[DFT-r2SCAN] YMgNi₂Ga₂ (space group P3̄m1, No. 164): real part of the dielectric function at 633 nm = -7.8, absorptive part ε2 of the complex permittivity for 633 nm light = 13
[DFT-r2SCAN] YSbS (space group I4/mmm, No. 139): real part of the dielectric function at 633 nm = 1.7, absorptive part ε2 of the complex permittivity for 633 nm light = 5.5
[DFT-r2SCAN] Sc3RuRh2Si3 (space group Amm2): real part of the dielectric function at 633 nm = 3.6, absorptive part ε2 of the complex permittivity for 633 nm light = 14
[DFT-r2SCAN] YFe₂Al (space group Pmma, No. 51): real part of the dielectric function at 633 nm = 0.37, absorptive part ε2 of the complex permittivity for 633 nm light = 19